compound; case; theory; remark; photoluminescence linewidth at 300 K for recombination of a valence-band hole with the defect in charge state -1 [eV]
4H-AlN; silicon dopant on a nitrogen site, site 2a at 0 0 0.31; r2SCAN with HSE06 band edges; further charges may be stable; 0.56